Calculated properties

We ran DFT-PBE on cubic TiNb3Ru4 (space group Im-3m, cubic) and found that its net magnetization is 0.00 μB per atom. We ran DFT-r2SCAN on a neutral Te vacancy in hexagonal TaMoS2Te2 (space group P-6m2, hexagonal) (24 atoms per supercell) and found that its D(E) averaged from about 0.4 eV below to about 0.4 eV above EF is 0.312 states/eV per atom.